Simulation summary

Q: What does r2SCAN+rVV10 give for AgS₂ (space group Pa3̄)?
A: The bulk modulus K is 71 GPa.

Task: estimate the r2SCAN+U result for CuSiO3 (space group P21/c).
Answer: bulk modulus K 91 GPa